DFT results

formula & space group & system & theory & remark & result \\
\hline
wurtzite-stannite HgCu$_{2}$GeS$_{4}$ & Pmn2$_{1}$, no. 31 & Cu-on-Hg antisite, optimal growth conditions for forming the defect & r²SCAN with HSE06 band edges & - & defect formation energy with E$_{F}$ halfway between the VBM and CBM 0.32 eV \\
Pd4InAl3 & R3 & - & r2SCAN meta-GGA & - & density of states at the Fermi energy 0.27 per eV per atom \\
CuNi & Pmmn, no. 59 & - & DFT (PBEsol) & - & DOS within ~0.4 eV of E$_{F}$ 1.275 states/eV per atom; spin polarisation near the Fermi level -21.80 %; largest on-site spin moment 0.234 μ_B \\
Hf2PdGe2 & C2/m & - & r2SCAN meta-GGA & - & ω$_{p}$ 2.93 eV; √⟨v_F²⟩ 3.58 ×10⁵ m/s; figure of merit ρ$_{0λ}$ 22.5 ×10⁻¹⁶ Ω m²; min. plasma freq. 2.51 eV; largest intraband plasma frequency 3.17 eV; ρλ along the most favorable axis 20.0 ×10⁻¹⁶ Ω m² \\
In5P3Sb2 & I-4m2 & - & vdW-DF-C09 & - & formation energy -0.08 eV atom⁻¹ \\
AgAl(SO4)2 & C2/m & - & HSE06 hybrid DFT & - & calculated band gap E$_{g}$ 5.58 eV \\
CuCd2GaSe4 & I-42m & holes & r²SCAN + SOC & The undoped crystal's own electrons and holes change the coefficient by 10 μV/K or more up to 10¹⁸ per cm³ at 600 K and up to 10¹⁹ at 900 K, and the second set's often at heavier doping and lower temperature too. Those values, of which some even have their sign reversed, hang on the gap, and on giving electrons and holes the same relaxation time. r2SCAN usually makes a gap too narrow. HSE06 gives these bands a gap of 1.29 eV & 300 K Seebeck coefficient when doped to 1e+18 carriers per cubic centimeter 549 uV/K; 300 K Seebeck coefficient when doped to 1e+19 carriers per cubic centimeter 355 uV/K; 300 K Seebeck coefficient when doped to 1e+20 carriers per cubic centimeter 186 uV/K; 300 K Seebeck coefficient when doped to 1e+21 carriers per cubic centimeter 78 uV/K \\
Ti3CuC & Pm-3m & - & r2SCAN meta-GGA & - & CIELAB lightness L* 79; CIELAB red-green coordinate a* -3; CIELAB yellow-blue coordinate b* 6; C* 7 \\
CuSe$_{2}$O$_{5}$ & C2/c, no. 15 & - & r²SCAN+rVV10 shifted to the HSE06 gap & - & static index of refraction (electronic only) 1.96; optical dielectric constant 3.86; index of refraction at 589 nm 2.02; Δn (long-wavelength limit) 0.085; 589 nm birefringence 0.103; Abbe number 23 \\
TaRb$_{2}$SBr$_{5}$ & I4mm, no. 107 & at the lattice parameters of Cs$_{2}$TaSBr$_{5}$ & r2SCAN meta-GGA & without LO-TO splitting & highest Γ-point phonon frequency 474 cm^-1 \\
CrInTl$_{2}$Cl$_{6}$ & R-3, no. 148 & - & HSE06 hybrid DFT & - & calculated E$_{g}$ (direct) 2.37 eV; calculated band gap with SOC 2.36 eV \\
C$_{4}$H$_{7}$N$_{3}$O & P2$_{1}$/c, no. 14 & - & r²SCAN+rVV10 & - & electric field gradient (EFG) V$_{zz}$ at oxygen nuclei 15.9 ×10²¹ V/m²; EFG asymmetry (O) 0.93; O quadrupolar coupling magnitude 9.82 MHz; position of the highest-frequency peak in the oxygen NQR spectrum 2.63 MHz \\
Rh$_{2}$SrGe$_{2}$(001) surface & I4/mmm, no. 139 & top layer half a layer of Sr, then Ge & r2SCAN meta-GGA & - & outward displacement of the outermost Sr atoms relative to the slab centre -0.27 angstrom \\
Cu$_{2}$GeSSe$_{2}$ & Cmc2$_{1}$, no. 36 & - & DFT (PBEsol) & - & onset of the high-absorption region (α ≥ 10/μm) 0.943 eV; spectral reflectance at 589 nm 35.90 %; index of refraction at 589 nm 3.276; optical constant k at λ = 589 nm 1.469; index of refraction at 193 nm 2.210; optical constant k at λ = 193 nm 1.764 \\
ordered In$_{0.6}$Al$_{0.4}$P$_{0.8}$As$_{0.2}$ & R3m, no. 160 & - & PET-MAD-S 1.6 (machine-learned potential) & - & V/N 24.1 Å³ per atom \\
CrWO4 & P21/c & - & r²SCAN+U & - & Curie temperature T$_{C}$ 175 K; mean-field transition temperature T$_{MF}$ 246 K; Curie–Weiss temperature 165 K; magnon bandwidth W 153 meV; spin-wave exchange stiffness D 114 meV Å²; exchange stiffness 2.8 pJ/m \\
HfPtO$_{4}$ & Cmmm, no. 65 & - & r2SCAN meta-GGA & - & density 10.30 g/cc; energy relative to competing phases 54 meV atom⁻¹; atomisation energy per atom 6.06 eV atom⁻¹ \\
Ir$_{3}$YB$_{2}$ & P6/mmm, no. 191 & - & Meep, on r²SCAN & - & extinction ratio of the wire grid at 248 nm 34.4 dB; TM transmittance of the wire-grid polarizer at 248 nm 44 % \\
I4$_{1}$/amd YSi$_{2}$(001)/Pnma GaO$_{2}$H(100) junction & - & - & r²SCAN+rVV10 & this method failed a lab check: work of separation & work of separation W$_{sep}$ 0.29 J/m² \\
KIn2I3 & I4/mmm & - & HSE06 hybrid DFT & - & calculated band gap E$_{g}$ 2.07 eV \\
Zn$_{4}$Ag$_{2}$Sr$_{3}$ & C2/m, no. 12 & - & r2SCAN meta-GGA & - & C$_{44}$ 13.7 GPa; C$_{55}$ 13.2 GPa; C$_{66}$ 14.7 GPa; C$_{15}$ -6.4 GPa; C$_{25}$ -8.0 GPa; C$_{35}$ -6.2 GPa \\
Ge$_{2}$N$_{2}$S & I4/mmm, no. 139 & - & SG4 & doubtful: the cell is unstable against strain in DFT & elastic tensor component C$_{11}$ 128.4 GPa; elastic tensor component C$_{12}$ 223.7 GPa; elastic tensor component C$_{13}$ 35.04 GPa; elastic tensor component C$_{33}$ 317.0 GPa; elastic tensor component C$_{44}$ 26.75 GPa \\
Bi$_{5}$SiS$_{5}$ & C2/m, no. 12 & - & r2SCAN meta-GGA & - & formation energy -0.13 eV atom⁻¹ \\
Sr$_{6}$BP$_{5}$O$_{20}$ & I-4c2, no. 120 & - & r2SCAN meta-GGA & - & energy offset between the first and second valence bands 0.00 eV \\
ZnCdS$_{2}$ & P-4m2, no. 115 & - & HSE06 hybrid DFT & - & optical dielectric constant 5.18; optical index n 2.28; optical birefringence 0.020; below-gap reflectance 0.152; electronic polarizability 12.4 Å³ per formula unit \\
BaGaB$_{4}$O$_{8}$(OH)·H$_{2}$O & P-1, no. 2 & - & r2SCAN meta-GGA & has imaginary modes; without LO-TO splitting & highest Γ-point phonon frequency 3789 cm^-1 \\
ordered Ba$_{0.5}$Ca$_{0.5}$Pd$_{2}$Sn & P-6m2, no. 187 & - & r2SCAN meta-GGA & - & 5p orbital population per Sn atom (occupied states) 3.1; occupied Sn 5p band centre relative to E$_{F}$ -2.78 eV \\
MgCs$_{3}$H$_{5}$ & I4/mcm, no. 140 & - & r2SCAN meta-GGA & - & single-axis rms displacement u$_{rms}$ (Cs, 0 K) 0.054 angstrom; single-axis rms displacement u$_{rms}$ (Mg, 0 K) 0.071 angstrom; single-axis rms displacement u$_{rms}$ (H, 0 K) 0.182 angstrom \\
In$_{4}$La$_{5}$Ca & P4/mmm, no. 123 & - & r2SCAN meta-GGA & - & La–In nearest-neighbor distance 3.38 angstrom; Ca–La nearest-neighbor distance 3.80 angstrom \\
TaAs2 & C2/m & - & r²SCAN+rVV10 & - & bulk modulus B$_{0}$ 148 GPa \\
SnCuDy$_{3}$Se$_{7}$ & P6$_{3}$, no. 173 & - & r2SCAN meta-GGA & - & hole effective mass m$_{h}$* in the (001) plane 0.74 m_0; hole effective mass along the c axis 2.8 m_0 \\
amorphous Si2N2O & - & Ta on Si's site, mean over sites & HSE06 hybrid DFT & this method missed its lab check in oxides; a learned potential made the glass & vertical (Franck–Condon) +1 → 0 transition level above the VBM 3.33 eV; vertical trap depth below the conduction band edge for q = +1 → 0 1.35 eV; vertical (Franck–Condon) 0 → +1 transition level above the VBM 1.52 eV; vertical trap depth below the conduction band edge for q = 0 → +1 3.17 eV; vertical (Franck–Condon) 0 → -1 transition level above the VBM 4.54 eV; vertical trap depth below the conduction band edge for q = 0 → -1 0.15 eV \\